{"compound": "SrIn2Ga2", "space_group": "#139", "method": "DFT-r2SCAN", "cell volume [Å³]": 254.9, "number of atoms in the cell": 10, "volume per atom [Å³]": 25.49}
{"compound": "CsCaTaO4", "space_group": "#148", "method": "DFT-r2SCAN", "unit cell volume (hexagonal axes, Z = 6) [Å³]": 892.9, "volume per atom [Å³]": 21.26}
{"compound": "La2Pt2In", "space_group": "#127", "method": "DFT-r2SCAN", "conventional cell volume (10 atoms) [Å³]": 247.8}
{"compound": "Cu2CdSnTe2Se2", "space_group": "#5", "method": "r2SCAN+rVV10", "unit-cell volume [Å³]": 430.2, "number of formula units Z": 2}
{"compound": "C54 titanium digermanide", "space_group": "#70", "method": "SevenNet-0 (machine-learned potential)", "volume of the unit cell (Z = 8) [Å³]": 387.9}
{"compound": "CsRbThGeS4", "space_group": "P2/m", "method": "mBEEF", "unit-cell volume [Å³]": 237.8, "number of atoms in the cell": 8, "volume per atom [Å³]": 29.72}
{"compound": "Cu2SiP2Cl2", "space_group": "#42", "method": "PET-OMat-S (machine-learned potential)", "unit cell volume [Å³]": 652.1, "number of formula units Z": 4, "volume per atom [Å³]": 23.29}
{"compound": "Sr2Ca3As3", "space_group": "P63/mcm", "method": "r2SCAN+rVV10", "volume of the conventional unit cell (16 atoms) [Å³]": 458.6}
{"compound": "LaSc3N2O3", "space_group": "#8", "method": "MACE-MPA-0+D3(BJ) (machine-learned potential)", "volume of the unit cell [Å³]": 243.8, "number of formula units Z": 2}
{"compound": "SrHI", "space_group": "Pnma", "method": "r2SCAN+rVV10", "cell volume V [Å³]": 322.0, "number of formula units Z": 4}
{"compound": "Ti4In2BO", "space_group": "P-3m1", "method": "DFT-PBEsol", "volume of the unit cell [Å³]": 119.9, "number of formula units Z": 1}
{"compound": "rock salt strontium oxide", "space_group": "#225", "method": "rev-vdW-DF2", "volume of the unit cell (Z = 4) [Å³]": 137.0, "volume per atom [Å³]": 17.12}
{"compound": "InB3N3As", "space_group": "R3m", "method": "PET-OMAD-S (machine-learned potential)", "volume of the unit cell (hexagonal axes, 24 atoms) [Å³]": 240.7}
{"compound": "AgPd(IO3)3", "space_group": "#2", "method": "DFT-PBE", "remark": "it relaxed far from the starting structure", "conventional cell volume [Å³]": 493.6, "number of formula units Z": 2}
{"compound": "Sr2MnCdO2Se2", "space_group": "#8", "method": "DFT-PBEsol", "unit-cell volume [Å³]": 342.2, "number of atoms in the cell": 16}
{"compound": "Cd2Re2O7", "space_group": "Fd-3m", "method": "MS2", "cell volume V [Å³]": 1067, "number of formula units Z": 8}
{"compound": "Rb2TiSi3O9", "space_group": "P63/m", "method": "DFT-r2SCAN", "volume of the conventional unit cell [Å³]": 412.5, "number of atoms in the cell": 30}
{"compound": "Cu2Al", "space_group": "#141", "method": "EAM (force field)", "unit cell volume (24 atoms) [Å³]": 294.4}
{"compound": "V3CrRh20", "space_group": "#42", "method": "DFT-HSE06", "cell volume [Å³]": 1271, "number of atoms in the cell": 96}
{"compound": "alpha-beryllium sulfate", "method": "LAK", "volume of the conventional unit cell (Z = 2) [Å³]": 137.8}
{"compound": "SrLaAgIn", "space_group": "#216", "method": "DFT-PBEsol", "conventional cell volume [Å³]": 464.6, "number of formula units Z": 4}
{"compound": "Ta3NbGe2C2", "space_group": "#156", "method": "DFT-r2SCAN", "unit cell volume [Å³]": 113.5, "number of atoms in the cell": 8}
{"compound": "neodymium zirconate (Nd2Zr2O7)", "space_group": "#227", "method": "DFT-r2SCAN", "cell volume [Å³]": 1227, "number of formula units Z": 8, "volume per atom [Å³]": 13.94}
{"compound": "Ca2Fe2O7", "space_group": "#74", "method": "r2SCAN+U", "conventional cell volume [Å³]": 485.8, "number of atoms in the cell": 44, "volume per atom [Å³]": 11.04}